{"compound": "CsAg2TcBr8", "space_group": "#2", "method": "r²SCAN+rVV10", "average volume per atom [Å³/atom]": 31.4}
{"compound": "Ba3YPtRuO9", "space_group": "#12", "method": "DFT (r2SCAN)", "shortest Ru–O bond length [Å]": 1.91, "shortest Pt–O bond length [Å]": 1.98, "shortest Y–O bond length [Å]": 2.19, "shortest Ba–O bond length [Å]": 2.76}
{"compound": "CdZn3(CN2)4", "space_group": "#121", "method": "hybrid DFT (HSE06)", "calculated band-gap energy [eV]": 3.95}
{"compound": "Hg13Bi2Se9Te6", "space_group": "P1", "system": "far pair", "method": "PET-MAD-S 1.6 (machine-learned potential)", "pair interaction energy (negative = attractive) [eV]": 0.285}
{"compound": "CuFe3(PO4)4", "space_group": "#6", "method": "r²SCAN+U", "shortest P–O bond length [Å]": 1.50, "shortest Cu–O bond length [Å]": 1.80, "shortest Fe–O bond length [Å]": 1.90}
{"compound": "HfTi2Ni3PdAs4", "space_group": "#6", "method": "DFT (r2SCAN)", "ρ × λ (worst axis) [×10⁻¹⁶ Ω m²]": 226}
{"compound": "Mn2Ge3O8", "space_group": "C2/m", "method": "r²SCAN+U", "average spin moment m_s per Mn site including the moments it induces [μB]": 5}
{"compound": "Ge2As2Te5", "space_group": "#164", "system": "-2.4% (10-10) biaxial strain, out-of-plane dimension fixed", "method": "rVV10", "energy relative to the unstrained structure [meV atom⁻¹]": 11.41, "average in-plane normal stress (+ tensile, − compressive) [GPa]": -2.831}